When MgTiO(BO3) (Pmc21) is calculated with r2SCAN+U, the net moment is 0.00 μB per formula unit.
We ran PBEsol on Ru3CoCu6Al2 (Cm) (remark: another spin order may be lower) and found that its net moment is 2.01 μB per formula unit.
We ran r2SCAN+U on K2CuNiF6 (I4/mmm) and found that its net magnetic moment per formula unit is 0.00 μB.
We ran r2SCAN on Co2GaAl (Fm-3m) and found that its net moment is 0.00 μB per formula unit.
We ran r2SCAN on AlSnF5 (P2_1/c) and found that its total spin moment is 0.00 μB/formula unit.
We ran LDA on K2MgCrF6 (I4/mmm) and found that its total spin moment is 4.0 μB/formula unit.
When BiAsO4 (I41/amd) is calculated with r2SCAN, the total spin moment is 0.00 μB per formula unit.
We ran optB86b-vdW on Hf2TiMnAl3 (P6mm) (remark: another spin order may be lower) and found that its net magnetic moment is 1.13 μB per formula unit.